Calculated properties

r2SCAN, quasi-harmonic to first order, at constant pressure, with the electrons' part, if any gives L10 NiCu [P4/mmm] a r2SCAN isobaric heat capacity at 300 K of 49.0 J/(mol K). In experiments on Cu0.5Ni0.5 (alloy, Fm-3m), the heat capacity is 24 J/(mol K) (nominal 50/50 alloy).
r2SCAN+rVV10, quasi-harmonic to first order, at constant pressure, with the electrons' part, if any predicts that triclinic cesium silver niobium telluride Cs$_{2}$AgNbTe$_{4}$ [P$\bar{1}$] has a r2SCAN isobaric heat capacity at 300 K of 200.0 J/(mol K).